compound  space group  theory  C_abs/V of a small sphere in water (400–700 nm) [μm²/μm³]  C_abs/V of a small sphere in water (700–1350 nm) [μm²/μm³]
Sc₄Sb₂AsSe  P2/m  r²SCAN  13  6.8
Ba₂CuZnSn₂  P6̄m2  r²SCAN  21  5.9